When MnTa2Se6 in C2/m is calculated with r2SCAN+rVV10, the energy above hull is 30 meV/atom, the cohesive energy is 4.87 eV/atom, the states at Fermi level is 0.40 per eV per atom, the unenhanced Sommerfeld coefficient is 8.37 mJ/(mol K²), the density is 7.49 g/cm³ and the formation energy with spin-orbit coupling is -0.827 eV/atom.
We ran r2SCAN on tetragonal Rb$_{2}$BaBi$_{2}$O$_{7}$ in I4/mmm and found that its energy above hull is 1 meV/atom, its cohesive energy is 3.92 eV/atom, its states at Fermi level is 0.19 per eV per atom, its unenhanced Sommerfeld coefficient is 5.4 mJ/(mol K²), its density is 6.81 g/cm³ and its formation energy with spin-orbit coupling is -1.508 eV/atom.
When monoclinic La$_{2}$NiAgZn in P2$_{1}$/m is calculated with r2SCAN, the energy above hull is 4 meV/atom, the cohesive energy is 3.69 eV/atom, the states at Fermi level is 0.85 per eV per atom, the unenhanced Sommerfeld coefficient is 10.05 mJ/(mol K²) and the density is 7.19 g/cm³.
We ran r2SCAN on orthorhombic FeCu$_{2}$Al$_{3}$ in Cmmm and found that its energy above hull is 9 meV/atom, its cohesive energy is 4.12 eV/atom, its states at Fermi level is 0.25 per eV per atom, its unenhanced Sommerfeld coefficient is 3.54 mJ/(mol K²) and its density is 5.80 g/cm³.
When monoclinic Sr$_{2}$Ag$_{2}$In$_{3}$ in C2/m is calculated with r2SCAN, the energy above hull is 82 meV/atom, the cohesive energy is 2.75 eV/atom, the states at Fermi level is 0.41 per eV per atom, the unenhanced Sommerfeld coefficient is 6.79 mJ/(mol K²) and the density is 6.46 g/cm³.
When rhombohedral V$_{12}$Ni in R$\bar{3}$m is calculated with r2SCAN, the energy above hull is 99 meV/atom, the cohesive energy is 4.62 eV/atom, the states at Fermi level is 0.72 per eV per atom, the unenhanced Sommerfeld coefficient is 22.0 mJ/(mol K²) and the density is 6.36 g/cm³.
When Sc3ZnC in Imma is calculated with r2SCAN, the energy above hull is 0.0 meV/atom, the cohesive energy is 4.76 eV/atom, the states at Fermi level is 0.85 per eV per atom, the unenhanced Sommerfeld coefficient is 9.95 mJ/(mol K²) and the density is 3.94 g/cm³.
We ran r2SCAN on orthorhombic TiPd$_{8}$Zn$_{2}$ in Immm and found that its energy above hull is 69 meV/atom, its cohesive energy is 4.12 eV/atom, its states at Fermi level is 0.36 per eV per atom, its unenhanced Sommerfeld coefficient is 9.3 mJ/(mol K²) and its density is 10.37 g/cm³.
We ran r2SCAN+rVV10 on monoclinic Cs$_{2}$HgU$_{3}$S$_{8}$ in Cm and found that its energy above hull is 102 meV/atom, its cohesive energy is 4.67 eV/atom, its states at Fermi level is 0.14 per eV per atom, its unenhanced Sommerfeld coefficient is 4.8 mJ/(mol K²), its density is 5.18 g/cm³ and its formation energy with spin-orbit coupling is -1.471 eV/atom.
We ran r2SCAN+rVV10 on C in P63/mmc and found that its energy above hull is 4 meV/atom, its cohesive energy is 7.71 eV/atom, its states at Fermi level is 0.013 per eV per atom, its unenhanced Sommerfeld coefficient is 0.03 mJ/(mol K²) and its density is 2.24 g/cm³. In experiments on C (diamond, Fd-3m), the cohesive energy is 170 kcal/mol (heat of vaporization). In experiments on C (graphite, P63/mmc), the Sommerfeld coefficient is 0.0138 mJ/(mol K²). In experiments on C (phase not stated), the density is 3.52 g/cm³ (denser of two forms listed).
We ran r2SCAN on CsCl-type plutonium monoarsenide (PuAs) and found that its energy above hull is 246 meV/atom, its cohesive energy is 4.22 eV/atom, its states at Fermi level is 0.76 per eV per atom, its unenhanced Sommerfeld coefficient is 3.58 mJ/(mol K²), its density is 11.55 g/cm³ and its formation energy with spin-orbit coupling is -1.116 eV/atom. Measurements on PuAs (fcc, Fm-3m) find a density of 10.39 g/cm³.
We ran r2SCAN on orthorhombic Mg$_{7}$Ni$_{2}$In$_{2}$ in Immm and found that its energy above hull is 60 meV/atom, its cohesive energy is 2.45 eV/atom, its states at Fermi level is 0.31 per eV per atom, its unenhanced Sommerfeld coefficient is 8.1 mJ/(mol K²) and its density is 4.06 g/cm³.
When orthorhombic W$_{3}$B$_{2}$ in Immm is calculated with r2SCAN, the energy above hull is 110 meV/atom, the cohesive energy is 7.46 eV/atom, the states at Fermi level is 0.36 per eV per atom, the unenhanced Sommerfeld coefficient is 4.25 mJ/(mol K²), the density is 16.33 g/cm³ and the formation energy with spin-orbit coupling is -0.188 eV/atom.
When tetragonal SrAu$_{2}$Al$_{2}$ in P4/nmm is calculated with r2SCAN, the energy above hull is 8 meV/atom, the cohesive energy is 3.86 eV/atom, the states at Fermi level is 0.45 per eV per atom, the unenhanced Sommerfeld coefficient is 5.25 mJ/(mol K²), the density is 8.38 g/cm³ and the formation energy with spin-orbit coupling is -0.720 eV/atom.
We ran r2SCAN on tetragonal Ti$_{3}$CoPt$_{2}$ in P4/mmm and found that its energy above hull is 55 meV/atom, its cohesive energy is 5.77 eV/atom, its states at Fermi level is 0.84 per eV per atom, its unenhanced Sommerfeld coefficient is 11.82 mJ/(mol K²), its density is 11.13 g/cm³ and its formation energy with spin-orbit coupling is -0.744 eV/atom.
When MgPt5Zn4 in P4/mmm is calculated with r2SCAN, the energy above hull is 6 meV/atom, the cohesive energy is 4.29 eV/atom, the states at Fermi level is 0.20 per eV per atom, the unenhanced Sommerfeld coefficient is 4.8 mJ/(mol K²), the density is 14.55 g/cm³ and the formation energy with spin-orbit coupling is -0.655 eV/atom.